According to r2SCAN+D3(BJ), Hf incorporated on the Mo sublattice (Hf_Mo) (site 2 of 2) in V5Mo3 in P4/mmm (site fraction 1/12) has a substitutional energy of 1.19 eV.

According to DFT (r2SCAN), LaAg2In3 in C2/m has a 5s orbital population per In atom (occupied states) of 1.2, a band center ε_5s − EF of occupied In states of -5.53 eV, a 5p orbital population per In atom (occupied states) of 2.1 and a band center ε_5p − EF of occupied In states of -2.80 eV.

At the r2SCAN with spin–orbit coupling level, electrons in CdZn4Te4Se in Imm2 shows a thermoelectric power (TEP) at 300 K with doping of 1e+18 per cubic centimetre of -217 μV/K, a thermoelectric power (TEP) at 300 K with doping of 1e+19 per cubic centimetre of -74 μV/K and a thermoelectric power (TEP) at 300 K with doping of 1e+20 per cubic centimetre of -24 μV/K.

At the r2SCAN with HSE06 band edges level, N vacancy in InAlN2 in Pna21 (site 4a at 0.1 0.15 0.41, in equilibrium with the phases into which the crystal would decompose) shows a formation energy at the VBM for charge state +3 of -0.83 eV, a formation energy at the VBM for charge state +2 of -0.21 eV, a formation energy at the VBM for charge state +1 of 0.47 eV and a formation energy at the VBM for charge state 0 of 3.22 eV.

At the MS2 level, GePb8C in R3m shows an electronic density of states near the Fermi level (within about 0.2 eV) of 0.347 states/eV per atom.

At the r2SCAN with HSE06 band edges level, interstitial In in AuInS in P21/c shows a (+/0) level relative to the valence band maximum of 1.37 eV and a (+/0) level's depth below the conduction band minimum of 0.02 eV.

At the vdW-DF level, LaCoInGaBi in Pmmm (1/1 superlattice) shows a Debye temperature derived from elastic moduli of 191.7 K.

According to DFT (r2SCAN), RbIF8 in P4/nmm has a cell volume per atom of 14.4 Å³ per atom.

According to DFT (PBEsol), Ir5InAl4 in P4/mmm has a cell volume per atom of 14.0 Å³ per atom.

At the DFT (r2SCAN) level, Ba8In in I4/mmm shows an elastic stiffness constant C11 of 11.8 GPa, an elastic stiffness constant C12 of 7.5 GPa, an elastic stiffness constant C13 of 7.1 GPa, an elastic stiffness constant C33 of 19.1 GPa, an elastic stiffness constant C44 of 9.7 GPa and an elastic stiffness constant C66 of 9.4 GPa.

According to r2SCAN+rVV10, SbB2CO6 in P21/c has a heat of formation of -1.85 eV/atom.

At the DFT (r2SCAN) level, BaSb2Xe5F22 in Fmmm shows a maximum polar-mode LO frequency ωLO of 674 cm^-1.

According to RPA+ on HSE06's orbitals, N migration by the interstitial mechanism in GaAs (zinc-blende, charge -1) (remark: The program warned of gap_may_close) has a barrier to long-range migration in 3D of 1.66 eV.

At the DFT (r2SCAN) level, Fe10AlB3 in Fm-3m shows a nearest-neighbour bond length d(Fe–B) of 2.10 Å and a nearest-neighbour bond length d(Fe–Al) of 2.49 Å.

According to PBE+U, SrAgCoF6 in Cc has a heat of formation of -2.67 eV/atom.

At the hybrid DFT (HSE06) level, Ba2SbO5 in Pnma shows a theoretical smallest direct gap of 0.21 eV.